DFT results

BaSb2Xe5F22 in Fmmm, electrons by HSE06 + spin-orbit coupling -> thermopower S with 1e+18 carriers/cm³ at room temperature -524 uV/K, thermopower S with 1e+19 carriers/cm³ at room temperature -328 uV/K, thermopower S with 1e+20 carriers/cm³ at room temperature -149 uV/K, thermopower S with 1e+21 carriers/cm³ at room temperature -24 uV/K
PtZrSi in Pnma, holes by HSE06 + spin-orbit coupling -> thermopower S with 1e+18 carriers/cm³ at room temperature -20 uV/K, thermopower S with 1e+19 carriers/cm³ at room temperature -19 uV/K, thermopower S with 1e+20 carriers/cm³ at room temperature 1 uV/K, thermopower S with 1e+21 carriers/cm³ at room temperature 51 uV/K
BaSe2 in C2/c, holes by HSE06 + spin-orbit coupling -> thermopower S with 1e+18 carriers/cm³ at room temperature 646 uV/K, thermopower S with 1e+19 carriers/cm³ at room temperature 447 uV/K, thermopower S with 1e+20 carriers/cm³ at room temperature 252 uV/K, thermopower S with 1e+21 carriers/cm³ at room temperature 77 uV/K
InAl2P3 in Cc, holes by HSE06 + spin-orbit coupling -> thermopower S with 1e+18 carriers/cm³ at room temperature 550 uV/K, thermopower S with 1e+19 carriers/cm³ at room temperature 355 uV/K, thermopower S with 1e+20 carriers/cm³ at room temperature 181 uV/K, thermopower S with 1e+21 carriers/cm³ at room temperature 62 uV/K
U2BaO7 in I4_1/amd, holes by HSE06 + spin-orbit coupling (remark: The holes are so heavy that they may hop rather than move in bands, which the calculation assumes) -> thermopower S with 1e+18 carriers/cm³ at room temperature 800 uV/K, thermopower S with 1e+19 carriers/cm³ at room temperature 602 uV/K, thermopower S with 1e+20 carriers/cm³ at room temperature 404 uV/K, thermopower S with 1e+21 carriers/cm³ at room temperature 206 uV/K
ZrPtGe in Pnma, electrons by HSE06 + spin-orbit coupling -> thermopower S with 1e+18 carriers/cm³ at room temperature -25 uV/K, thermopower S with 1e+19 carriers/cm³ at room temperature -27 uV/K, thermopower S with 1e+20 carriers/cm³ at room temperature -35 uV/K, thermopower S with 1e+21 carriers/cm³ at room temperature -21 uV/K
ZrSrSi2O7 in P2_1/c, holes by HSE06 + spin-orbit coupling (remark: The holes are so heavy that they may hop rather than move in bands, which the calculation assumes) -> thermopower S with 1e+18 carriers/cm³ at room temperature 678 uV/K, thermopower S with 1e+19 carriers/cm³ at room temperature 479 uV/K, thermopower S with 1e+20 carriers/cm³ at room temperature 282 uV/K, thermopower S with 1e+21 carriers/cm³ at room temperature 91 uV/K
BaCl2O8 in Fddd, holes by HSE06 + spin-orbit coupling (remark: The holes are so heavy that they may hop rather than move in bands, which the calculation assumes) -> thermopower S with 1e+18 carriers/cm³ at room temperature 784 uV/K, thermopower S with 1e+19 carriers/cm³ at room temperature 586 uV/K, thermopower S with 1e+20 carriers/cm³ at room temperature 387 uV/K, thermopower S with 1e+21 carriers/cm³ at room temperature 192 uV/K
CdSO4 in Cmcm, electrons by HSE06 + spin-orbit coupling -> thermopower S with 1e+18 carriers/cm³ at room temperature -389 uV/K, thermopower S with 1e+19 carriers/cm³ at room temperature -200 uV/K, thermopower S with 1e+20 carriers/cm³ at room temperature -61 uV/K
InAuTe2 in I-42m, holes by r²SCAN + spin-orbit coupling -> thermopower S with 1e+18 carriers/cm³ at room temperature 602 uV/K, thermopower S with 1e+19 carriers/cm³ at room temperature 404 uV/K, thermopower S with 1e+20 carriers/cm³ at room temperature 212 uV/K, thermopower S with 1e+21 carriers/cm³ at room temperature 69 uV/K
GeRuSe in Pmn2_1, holes by HSE06 + spin-orbit coupling -> thermopower S with 1e+18 carriers/cm³ at room temperature 590 uV/K, thermopower S with 1e+19 carriers/cm³ at room temperature 398 uV/K, thermopower S with 1e+20 carriers/cm³ at room temperature 232 uV/K, thermopower S with 1e+21 carriers/cm³ at room temperature 106 uV/K
Sr2PO3N in Pnma, electrons by r²SCAN + spin-orbit coupling -> thermopower S with 1e+18 carriers/cm³ at room temperature -403 uV/K, thermopower S with 1e+19 carriers/cm³ at room temperature -213 uV/K, thermopower S with 1e+20 carriers/cm³ at room temperature -68 uV/K
Zn2In2S5 in P63mc, holes by HSE06 + spin-orbit coupling -> thermopower S with 1e+18 carriers/cm³ at room temperature 527 uV/K, thermopower S with 1e+19 carriers/cm³ at room temperature 333 uV/K, thermopower S with 1e+20 carriers/cm³ at room temperature 162 uV/K, thermopower S with 1e+21 carriers/cm³ at room temperature 9 uV/K
Ag2BaSiSe4 in I-42m, holes by HSE06 + spin-orbit coupling -> thermopower S with 1e+18 carriers/cm³ at room temperature 383 uV/K, thermopower S with 1e+19 carriers/cm³ at room temperature 194 uV/K, thermopower S with 1e+20 carriers/cm³ at room temperature 60 uV/K
ordered Mg0.5Hg0.25Cd0.25S in I-42m, electrons by r²SCAN + spin-orbit coupling -> thermopower S with 1e+18 carriers/cm³ at room temperature -300 uV/K, thermopower S with 1e+19 carriers/cm³ at room temperature -126 uV/K, thermopower S with 1e+20 carriers/cm³ at room temperature -34 uV/K
Ti3TeO8 in P1, electrons by r²SCAN + spin-orbit coupling -> thermopower S with 1e+18 carriers/cm³ at room temperature -722 uV/K, thermopower S with 1e+19 carriers/cm³ at room temperature -524 uV/K, thermopower S with 1e+20 carriers/cm³ at room temperature -328 uV/K, thermopower S with 1e+21 carriers/cm³ at room temperature -142 uV/K
ordered BaHf0.25Ti0.75O3 in I4mm, electrons by HSE06 + spin-orbit coupling -> thermopower S with 1e+18 carriers/cm³ at room temperature -505 uV/K, thermopower S with 1e+19 carriers/cm³ at room temperature -310 uV/K, thermopower S with 1e+20 carriers/cm³ at room temperature -137 uV/K, thermopower S with 1e+21 carriers/cm³ at room temperature -58 uV/K
Pb4Zr3TiO12 in Pm, holes by r²SCAN + spin-orbit coupling -> thermopower S with 1e+18 carriers/cm³ at room temperature 544 uV/K, thermopower S with 1e+19 carriers/cm³ at room temperature 346 uV/K, thermopower S with 1e+20 carriers/cm³ at room temperature 162 uV/K, thermopower S with 1e+21 carriers/cm³ at room temperature 53 uV/K
CsZn2BO3Cl2 in R32, electrons by r²SCAN + spin-orbit coupling -> thermopower S with 1e+18 carriers/cm³ at room temperature -402 uV/K, thermopower S with 1e+19 carriers/cm³ at room temperature -211 uV/K, thermopower S with 1e+20 carriers/cm³ at room temperature -68 uV/K
AuAsS in Pca2_1, electrons by HSE06 + spin-orbit coupling -> thermopower S with 1e+18 carriers/cm³ at room temperature -431 uV/K, thermopower S with 1e+19 carriers/cm³ at room temperature -238 uV/K, thermopower S with 1e+20 carriers/cm³ at room temperature -90 uV/K, thermopower S with 1e+21 carriers/cm³ at room temperature -34 uV/K
AlYS3 in Pnma, holes by r²SCAN + spin-orbit coupling -> thermopower S with 1e+18 carriers/cm³ at room temperature 486 uV/K, thermopower S with 1e+19 carriers/cm³ at room temperature 293 uV/K, thermopower S with 1e+20 carriers/cm³ at room temperature 136 uV/K, thermopower S with 1e+21 carriers/cm³ at room temperature 51 uV/K
LaAsS in Pnma, electrons by r²SCAN + spin-orbit coupling (remark: The undoped crystal's own electrons and holes change the coefficient by 10 μV/K or more up to 10¹⁸ per cm³ at 300 K, up to 10¹⁹ at 600 K and up to 10²⁰ at 900 K, and the second set's often at heavier doping and lower temperature too. Those values hang on the gap, and on giving electrons and holes the same relaxation time. r2SCAN usually makes a gap too narrow. HSE06 gives these bands a gap of 0.10 eV) -> thermopower S with 1e+18 carriers/cm³ at room temperature -119 uV/K, thermopower S with 1e+19 carriers/cm³ at room temperature -153 uV/K, thermopower S with 1e+20 carriers/cm³ at room temperature -41 uV/K
Au3AgS2 in R-3m, electrons by HSE06 + spin-orbit coupling -> thermopower S with 1e+18 carriers/cm³ at room temperature -342 uV/K, thermopower S with 1e+19 carriers/cm³ at room temperature -169 uV/K, thermopower S with 1e+20 carriers/cm³ at room temperature -70 uV/K, thermopower S with 1e+21 carriers/cm³ at room temperature -52 uV/K
cubic CdO2 in Pa-3, holes by HSE06 + spin-orbit coupling -> thermopower S with 1e+18 carriers/cm³ at room temperature 615 uV/K, thermopower S with 1e+19 carriers/cm³ at room temperature 418 uV/K, thermopower S with 1e+20 carriers/cm³ at room temperature 228 uV/K, thermopower S with 1e+21 carriers/cm³ at room temperature 88 uV/K